Calculated properties

Al3 Cu1 Ir2 Ru2 (11-20) surface (No. 166), 4.2 Å slab by PBEsol+DMFT => Sommerfeld constant 33.880 mJ/(mol K²)
Ag1 Co3 Nb2 (No. 166) by PBEsol+DMFT => Sommerfeld constant 28.128 mJ/(mol K²)
Ca1 Cu1 O1 Se1 (No. 129) by PBEsol+DMFT => Sommerfeld constant 4.924 mJ/(mol K²)
Al1 Mn5 Nb4 (No. 123) by PBEsol+DMFT => Sommerfeld constant 35.03 mJ/(mol K²)
Al1 Au1 Rh2 (No. 123) by PBEsol+DMFT => Sommerfeld constant 12.828 mJ/(mol K²)
NbPtS3Se (Pm) by PBEsol+DMFT => Sommerfeld constant 7.674 mJ/(mol K²)
Re1 S8 Ti1 V2 (No. 25) by PBEsol+DMFT => Sommerfeld constant 28.98 mJ/(mol K²)
Ga3 Ir2 Mg3 Rh1 (10-10) surface (No. 189), 6.3 Å slab by PBEsol+DMFT => Sommerfeld constant 7.659 mJ/(mol K²)
TaNi3 (P63/mmc) by PBEsol+DMFT => Sommerfeld constant 6.740 mJ/(mol K²)
CuCoGe (P-62m) by PBEsol+DMFT => Sommerfeld constant 3.411 mJ/(mol K²)
Co3 Pd2 Pt1, slab cut parallel to the (100) plane, thickness ≈ 11 Å, indices referred to the ordered cell, Ir substituted for the outermost Pd by PBEsol+DMFT => Sommerfeld constant 153.66 mJ/(mol K²)
Bi1 Sb3 Ti2 (No. 42) by PBEsol+DMFT => Sommerfeld constant 4.656 mJ/(mol K²)
Ag1 Cu2 Ni2 (No. 42) by PBEsol+DMFT => Sommerfeld constant 24.835 mJ/(mol K²)
RuFe3Al4 (P4/mmm) by PBEsol+DMFT => Sommerfeld constant 40.888 mJ/(mol K²)
Ag1 Ni4 Zn5 (No. 123) by PBEsol+DMFT => Sommerfeld constant 9.47 mJ/(mol K²)
CoCuAl2 (Fm-3m), (110) surface, 8.2 Å film by PBEsol+DMFT => Sommerfeld constant 6.956 mJ/(mol K²)